tetragonal W2MnB2 [#127] by r2SCAN+DMFT at 600 K with a fixed double counting, paramagnetic -> energy gap from paramagnetic DMFT 0.0 eV, instantaneous local moment (DFT+DMFT) 2.326 Bohr magnetons